| Compound | Space group | Case | Theory | Remark | Result | experimental value |
|---|---|---|---|---|---|---|
| cubic LiTcF₆ (lithium technetium fluoride) | #225 | - | r2SCAN shifted to the HSE06 gap | - | direct-transition absorption coefficient α(589 nm) 23 per μm; theoretical maximum power conversion efficiency of a 0.5 μm thick solar cell from direct absorption 7.7 % | - |
| (1 1 0)-oriented monoclinic V-Pt-Pd compound VPt₄Pd₂ surface | #12 | 10.5 Å film | PBEsol | - | E_surf 2.27 J/m^2 | - |
| rhombohedral K₄CdP₂ (potassium cadmium phosphide) | #166 | start: r²SCAN | G0W0 from r2SCAN | - | lowest direct Eg^QP (G0W0 from r2SCAN) 2.01 eV; energy of the minimum direct gap above Eg in r²SCAN-based G₀W₀ 0.10 eV | - |
| monoclinic HgBa₂B₂S₆ | #12 | - | r2SCAN + spin-orbit coupling | - | spin splitting ΔEVB 0.00 meV; VB spin-splitting coefficient α 0.00 eV Å; spin-splitting energy ΔE (CB) 0.00 meV; conduction-band spin-splitting constant α 0.00 eV Å | - |
| Nb7Fe4Ge2 | C2/m | - | r2SCAN | - | elastic shear modulus 91 GPa; Young's modulus (Y) 234 GPa | - |
| monoclinic Ag₃HfF₇ (silver hafnium fluoride) | #8 | - | LC-ωPBE | without LO-TO splitting | highest optical phonon frequency at Γ 552 1/cm | - |
| orthorhombic Si₃O₃N₂ | #46 | - | r2SCAN | - | volumetric mass density 2.75 g/cm3; ΔE vs. competing phases 14 meV/atom; atomisation energy per atom 6.28 eV per atom | - |
| cubic Ba₂YTaO₆ (barium yttrium tantalum oxide) | #225 | Ta vacancy defect (VTa), in the growth that favours it most | r2SCAN with HSE06 band edges | The perfect crystal gains by a distortion that a defect or a carrier set off in another calculation, so it is probably unstable at 0 K, and these numbers are for the undistorted form | defect formation energy at the valence band maximum (q = -4) 14.21 eV; defect formation energy at the valence band maximum (q = -5) 16.34 eV | - |
| Mn5Pt6Ga | Immm | - | r2SCAN | - | μ_0M_s 0.29 T; spin polarisation at the Fermi level 0.0 % | - |
| rhombohedral NbGaF₆ (niobium gallium fluoride) | #148 | - | r2SCAN | doubtful | hole effective mass (harmonic mean over directions) 1.047 mₑ | - |
| BiAsSe | Pnma | (110) surface, 7.0 Å film | HSE06 | - | computed Eg (direct) 0.737 eV | - |
| alpha-ZrBa₂F₈ | - | - | r2SCAN | - | elastic shear modulus 27 GPa; Young's modulus (Y) 71 GPa | - |
| orthorhombic Ta₂Pt₃S₈ (tantalum platinum sulfide) | #55 | - | r2SCAN | - | density-of-states mass of conduction electrons 1.1 mₑ; effective DOS Nc (T = 300 K) 3.1e+19 cm^-3; energy separation to the next conduction band 0.00 eV; hole eff. mass 1.3 mₑ; mh* (DOS) 2.2 mₑ; effective DOS Nv (T = 300 K) 8e+19 cm^-3 | - |
| La3BiO2 | I4/mmm | - | r2SCAN | - | ε′(633 nm) 4.9; imaginary dielectric function ε2(633 nm) 2.9 | - |
| Mn2Sb2O7 | Fd-3m | at 300 K | r2SCAN+U | - | frequency ω at which the normalized cumulative κL of 100 nm grains reaches 50% 67 1/cm; frequency ω at which the normalized cumulative κL of 100 nm grains reaches 90% 434 1/cm | - |
| monoclinic BeCN₂ | #14 | - | r2SCAN | - | volumetric mass density 2.70 g/cm3; ΔE vs. competing phases -80 meV/atom; atomisation energy per atom 5.84 eV per atom | - |
| PtCoO₂/AlN (0001) Schottky contact | - | - | r2SCAN | - | interfacial energy -3.57 J/m^2 | - |
| Ga2SnTe4 | Cccm | - | r2SCAN+rVV10 | - | mean atoms-in-molecules (AIM) basin volume for Ga 16.5 Å3; mean atoms-in-molecules (AIM) basin volume for Sn 26.8 Å3; mean atoms-in-molecules (AIM) basin volume for Te 38.6 Å3 | - |
| fluorite-type CaF₂ | - | vacancy-mediated F self-diffusion, charge state +1 | HSE06 | - | migration energy for a nearest-neighbour jump of 2.72 Å 0.26 eV | - |
| monoclinic C₈H₄K₂O₄ | #14 | - | r2SCAN + spin-orbit coupling | - | spin splitting ΔEVB 0.00 meV; VB spin-splitting coefficient α 0.00 eV Å; spin-splitting energy ΔE (CB) 0.00 meV; conduction-band spin-splitting constant α 0.00 eV Å | - |
| triclinic C₆H₁₂O₁₄P₂Zn | #2 | conduction electrons | HSE06 + spin-orbit coupling | - | absolute Seebeck coefficient S(T = 900 K) at doping level N = 1e+18 cm⁻³ -745 uV/K; absolute Seebeck coefficient S(T = 900 K) at doping level N = 1e+19 cm⁻³ -546 uV/K; absolute Seebeck coefficient S(T = 900 K) at doping level N = 1e+20 cm⁻³ -347 uV/K; absolute Seebeck coefficient S(T = 900 K) at doping level N = 1e+21 cm⁻³ -140 uV/K | - |
| orthorhombic Bi₂TiO₅ (bismuth titanium oxide) | #36 | - | PBE0 | - | static k value 33.3 | - |
| tetragonal V-Pd-Ag compound VPd₁₂Ag₃ | #123 | - | r2SCAN | - | 3d-projected electron count per V site in the occupied bands 3.7; centroid of the occupied V 3d PDOS (EF = 0) -2.07 eV; 4d-projected electron count per Pd site in the occupied bands 9.3; centroid of the occupied Pd 4d PDOS (EF = 0) -2.47 eV; 4d-projected electron count per Ag site in the occupied bands 9.8; centroid of the occupied Ag 4d PDOS (EF = 0) -4.23 eV | - |
| Cs3PdAu2Br9 | P-3m1 | - | r2SCAN+rVV10 | - | 4p-projected electron count per Br site in the occupied bands 5.5; centroid of the occupied Br 4p PDOS (EF = 0) -2.56 eV | - |
| Cs2ThBr2Cl4 | C2/m | - | r2SCAN+rVV10 | - | avg. Bader charge (Cs) 0.88 e; avg. Bader charge (Th) 2.55 e; avg. Bader charge (Br) -0.69 e; avg. Bader charge (Cl) -0.73 e | - |
| tetragonal MnPtSnO₆ (manganese platinum tin oxide) | #102 | - | r2SCAN+U | - | Vzz at the Mn nucleus 1.61 ×10²¹ V/m²; η of the EFG at Mn 0.24; unsigned quadrupole coupling constant (QCC) of Mn 12.8 MHz; position of the highest-frequency peak in the manganese NQR spectrum 3.80 MHz; Vzz at the Sn nucleus -6.19 ×10²¹ V/m²; η of the EFG at Sn 0.88 | - |
| trigonal HgP₂ (mercury phosphide) | #164 | - | HSE06+D3(BJ) | - | computed gap between the highest occupied and lowest unoccupied levels 0.130 eV | - |
| diaspore (AlO₂H) | - | - | r2SCAN shifted to the HSE06 gap | - | long-wavelength index of refraction 1.67; high-frequency dielectric constant ε∞ 2.78; n(589 nm) 1.68; birefringence in the long-wavelength limit 0.045; birefringence value (Δn) at λ = 589 nm 0.046; Abbe coefficient 94 | refractive index = 1.75 (diaspore, at 589 nm), size of the birefringence = 0.048 (diaspore, at 589 nm, gamma minus alpha) |
| UBC | Cmcm | - | r2SCAN | - | 6d-projected electron count per U site in the occupied bands 2.6; 5f-projected electron count per U site in the occupied bands 2.7; centroid of the occupied U 5f PDOS (EF = 0) -1.16 eV; 2p-projected electron count per B site in the occupied bands 2.2; 2p-projected electron count per C site in the occupied bands 2.9; centroid of the occupied C 2p PDOS (EF = 0) -3.24 eV | - |
| orthorhombic K₂CuNbS₄ (potassium copper niobium sulfide) | #70 | - | r2SCAN+rVV10 | - | formation energy per atom -1.22 eV per atom | - |
| (1 0 0)-oriented monoclinic Ga₂MgTeO₆ surface | #15 | outermost layer Ga, subsurface O | r2SCAN | - | bulk CBM minus lowest unoccupied surface-state energy 0.41 eV; mean of the two principal surface stresses (tension positive) -0.4 N/m | - |
| hexagonal Mg₃PdIn₃Ge₂ (magnesium palladium indium germanide) | #189 | - | r2SCAN | - | elastic shear modulus 24.9 GPa; Young's modulus (Y) 66.6 GPa; ν 0.34; volumetric mass density 6.02 g/cm3; bulk modulus under hydrostatic loading 67.0 GPa; universal elastic anisotropy index 0.13 | - |